Q: What does CAM-B3LYP give for Ba₃GeO in #221?
A: The unit-cell volume is 159.1 Å³ and the number of formula units Z is 1.

Task: estimate the PBEsol result for Li₂AgAuHfS₄ in #23.
Answer: cell volume (Z = 2) 382.1 Å³

Q: What does PBEsol give for V₅S₄ in #87?
A: The volume of the unit cell (Z = 2) is 244.4 Å³.

Q: What does r2SCAN give for V64ZnSi31C32 in P-6m2?
A: The unit cell volume (128 atoms) is 1432 Å³.

Q: What does TM give for CdMgSe₂ in #123?
A: The volume of the unit cell is 86.09 Å³ and the number of formula units Z is 1.

Task: estimate the MACE-MPA-0 (machine-learned potential) result for FeInF6 in R-3 (remark: not the ground state).
Answer: unit cell volume (hexagonal axes) 375.4 Å³, number of atoms in the cell 24 and volume per atom 15.64 Å³

Task: estimate the r2SCAN result for ScNbS₄ in #13.
Answer: unit cell volume (Z = 2) 244.8 Å³

Task: estimate the PBEsol+SOC result for U₂MoWN₈ in #139.
Answer: cell volume V 256.3 Å³ and number of atoms in the cell 24

Q: What does PBE+D3(BJ) give for GaS in #216?
A: The cell volume V is 198.8 Å³ and the number of formula units Z is 4.

Task: estimate the PBEsol result for Sb₂FeAlO₆ in #12.
Answer: unit cell volume (20 atoms) 220.1 Å³

Task: estimate the r2SCAN result for Y₂Zr₄Pt₅Rh in #139.
Answer: unit-cell volume (24 atoms) 469.5 Å³ and volume per atom 19.56 Å³

Task: estimate the PET-MAD-S 1.6 (machine-learned potential) result for Hf₂S in #194.
Answer: unit cell volume (6 atoms) 116.6 Å³

Task: estimate the PBEsol result for AlSb.
Answer: volume of the unit cell (8 atoms) 233.2 Å³

Q: What does PET-MAD-S 1.6 (machine-learned potential) give for YZnSn₂ in #129?
A: The unit-cell volume is 186.2 Å³ and the number of atoms in the cell is 8.

Q: What does SevenNet-l3i5 (machine-learned potential) give for Sc₃SnO in #221?
A: The unit cell volume is 85.74 Å³ and the number of formula units Z is 1.

Task: estimate the r2SCAN result for HfTiRh₂ in #123.
Answer: conventional cell volume 63.52 Å³, number of formula units Z 1 and volume per atom 15.88 Å³